DFT results

At the r2SCAN-L level, wurtzite boron monophosphide in P6_3mc shows a computed band gap of 1.27 eV. Experiment gives BP (F-43m) a band gap of 2.0 eV (298 K).